DFT results

compound	symmetry	case	method	remark	result
Ir1 Nd1 P1	I41md	-	DFT-r2SCAN	4f levels left out	energy above hull 50 meV/atom; states at Fermi level 0.55 per eV per atom; unenhanced Sommerfeld coefficient 3.87 mJ/(mol K²); density 10.23 g/cm³; formation energy with spin-orbit coupling -1.294 eV/atom
Ag2 F5 Mg1	Pbcn	-	DFT-r2SCAN	-	energy above hull 104 meV/atom; cohesive energy 3.61 eV/atom; states at Fermi level 0.12 per eV per atom; unenhanced Sommerfeld coefficient 2.32 mJ/(mol K²); density 4.89 g/cm³
Mg2Au3Al	Cmmm	-	DFT-r2SCAN	-	energy above hull 26 meV/atom; cohesive energy 3.41 eV/atom; states at Fermi level 0.26 per eV per atom; unenhanced Sommerfeld coefficient 3.66 mJ/(mol K²); density 10.85 g/cm³; formation energy with spin-orbit coupling -0.548 eV/atom
Ca2MgRh3As4	P-4m2	-	DFT-r2SCAN	-	energy above hull 129 meV/atom; cohesive energy 4.18 eV/atom; states at Fermi level 0.57 per eV per atom; unenhanced Sommerfeld coefficient 13.4 mJ/(mol K²); density 6.31 g/cm³
CuGa2 with Pt on 3 of 7 Cu sites	-	-	DFT-r2SCAN	-	volume change on forming from the elements -7.52 %; heat of formation -0.271 eV/atom; energy above competing phases 0.045 eV/atom
Ag11 La3	Immm	-	DFT-r2SCAN	-	energy above hull 37 meV/atom; cohesive energy 3.31 eV/atom; states at Fermi level 0.53 per eV per atom; unenhanced Sommerfeld coefficient 17.4 mJ/(mol K²); density 8.59 g/cm³
S2 Ta3 Te4	P3m1	-	r²SCAN+rVV10	-	energy above hull 113 meV/atom; cohesive energy 5.18 eV/atom; states at Fermi level 0.55 per eV per atom; unenhanced Sommerfeld coefficient 11.70 mJ/(mol K²); density 8.15 g/cm³; formation energy with spin-orbit coupling -0.598 eV/atom
In1 Ru4 Sc5	P4/mmm	(101) facet, 9.4 Å film	PBEsol+DMFT	-	electronic heat capacity coefficient γ 19.86 mJ/(mol K²)
Ni2 Pd5	C2/c	-	DFT-r2SCAN	-	energy above hull 49 meV/atom; cohesive energy 4.23 eV/atom; states at Fermi level 0.85 per eV per atom; unenhanced Sommerfeld coefficient 14.07 mJ/(mol K²); density 10.98 g/cm³
Cs3 S3 Sb1	P213	-	r²SCAN+rVV10	-	vibrational entropy (50 K) 83.3 J/(mol K); vibrational entropy (100 K) 162.4 J/(mol K); vibrational entropy (200 K) 265.3 J/(mol K); vibrational entropy (298 K) 330.4 J/(mol K); vibrational entropy (600 K) 450.1 J/(mol K); vibrational entropy (1000 K) 538.3 J/(mol K)
Ga1 O8 Ru1 Sr4	Cmmm	-	DFT-r2SCAN	-	isochoric heat capacity (50 K) 53 J/(mol K); isochoric heat capacity (100 K) 141 J/(mol K); isochoric heat capacity (200 K) 242 J/(mol K); isochoric heat capacity (298 K) 288 J/(mol K); isochoric heat capacity (600 K) 330 J/(mol K); isochoric heat capacity (1000 K) 342 J/(mol K)
Pd5 Sb3 Sr2	Ibam	-	DFT-r2SCAN	-	energy above hull 42 meV/atom; cohesive energy 3.93 eV/atom; states at Fermi level 0.57 per eV per atom; unenhanced Sommerfeld coefficient 13.5 mJ/(mol K²); density 7.93 g/cm³; formation energy with spin-orbit coupling -0.754 eV/atom